Simulation summary

amorphous Nb12Ba9Te79 oxide; r2SCAN (remark: a learned potential made the glass); low-frequency dielectric constant 22.573